Calculations on Cd2ZrF8·6H2O in C2/c, no. 15 with r2SCAN+rVV10 yield a one-dimensional r.m.s. amplitude of vibration of cadmium atoms at 0 K of 0.042 Å, a one-dimensional r.m.s. amplitude of vibration of zirconium atoms at 0 K of 0.036 Å, a one-dimensional r.m.s. amplitude of vibration of oxygen atoms at 0 K of 0.070 Å, a one-dimensional r.m.s. amplitude of vibration of hydrogen atoms at 0 K of 0.136 Å and a one-dimensional r.m.s. amplitude of vibration of fluorine atoms at 0 K of 0.067 Å. With r2SCAN+rVV10, we obtain for cesium neodymium telluride (CsNdTe2) in R-3m, no. 166 a one-dimensional r.m.s. amplitude of vibration of cesium atoms at 0 K of 0.049 Å, a one-dimensional r.m.s. amplitude of vibration of neodymium atoms at 0 K of 0.039 Å and a one-dimensional r.m.s. amplitude of vibration of tellurium atoms at 0 K of 0.041 Å. Calculations on barium thulium nickel oxide (BaTm2NiO5) in Immm, no. 71 with r2SCAN+U yield a one-dimensional r.m.s. amplitude of vibration of barium atoms at 0 K of 0.037 Å, a one-dimensional r.m.s. amplitude of vibration of thulium atoms at 0 K of 0.029 Å, a one-dimensional r.m.s. amplitude of vibration of nickel atoms at 0 K of 0.040 Å and a one-dimensional r.m.s. amplitude of vibration of oxygen atoms at 0 K of 0.058 Å. With r2SCAN+rVV10, we obtain for Na6SnCl8 in Fm-3m a one-dimensional r.m.s. amplitude of vibration of sodium atoms at 0 K of 0.074 Å, a one-dimensional r.m.s. amplitude of vibration of tin atoms at 0 K of 0.046 Å and a one-dimensional r.m.s. amplitude of vibration of chlorine atoms at 0 K of 0.065 Å. Calculations on tin arsenide (Sn3As4) in P-43m, no. 215 with r2SCAN+rVV10 yield a one-dimensional r.m.s. amplitude of vibration of tin atoms at 0 K of 0.040 Å and a one-dimensional r.m.s. amplitude of vibration of arsenic atoms at 0 K of 0.045 Å. With DFT-r2SCAN, we obtain for MnCo6Al5 in Cmmm a one-dimensional r.m.s. amplitude of vibration of manganese atoms at 0 K of 0.037 Å, a one-dimensional r.m.s. amplitude of vibration of cobalt atoms at 0 K of 0.037 Å and a one-dimensional r.m.s. amplitude of vibration of aluminum atoms at 0 K of 0.045 Å. Calculations on lithium oxide (Li2O2) in Pnma, no. 62 with DFT-r2SCAN yield a one-dimensional r.m.s. amplitude of vibration of lithium atoms at 0 K of 0.082 Å and a one-dimensional r.m.s. amplitude of vibration of oxygen atoms at 0 K of 0.061 Å. Calculations on SrCa2Te3 in Immm with r2SCAN+rVV10 yield a one-dimensional r.m.s. amplitude of vibration of strontium atoms at 0 K of 0.045 Å, a one-dimensional r.m.s. amplitude of vibration of calcium atoms at 0 K of 0.056 Å and a one-dimensional r.m.s. amplitude of vibration of tellurium atoms at 0 K of 0.041 Å.